{"compound": "monoclinic SnI2", "space_group": "C2/m", "method": "LDA", "cell volume (Z = 6) [Å³]": 645.5}
{"compound": "cubic Sn3PbSe4", "space_group": "Pm-3m", "method": "r2SCAN+SOC", "unit cell volume [Å³]": 220.5, "number of formula units Z": 1}
{"compound": "skutterudite IrSb3", "method": "PET-OMAD-S (machine-learned potential)", "unit cell volume (Z = 8) [Å³]": 798.9}
{"compound": "orthorhombic Hf5ZrMnZn5", "space_group": "Imm2", "method": "PBEsol", "volume of the conventional unit cell (Z = 2) [Å³]": 409.0, "volume per atom [Å³]": 17.04}
{"compound": "ZnCdSe2", "space_group": "Pmc21", "method": "HSE06", "unit-cell volume [Å³]": 207.6, "number of formula units Z": 2, "volume per atom [Å³]": 25.95}
{"compound": "LuTaO4", "space_group": "P21/c", "method": "r2SCAN", "unit cell volume [Å³]": 274.3, "number of atoms in the cell": 24, "volume per atom [Å³]": 11.43}
{"compound": "Mg2B2O5", "space_group": "P-1", "method": "PBE", "unit cell volume [Å³]": 177.1, "number of atoms in the cell": 18}
{"compound": "orthorhombic HfZr2Ta3Mn6", "space_group": "Cmmm", "method": "SevenNet-l3i5 (machine-learned potential)", "unit cell volume [Å³]": 372.3, "number of atoms in the cell": 24, "volume per atom [Å³]": 15.51}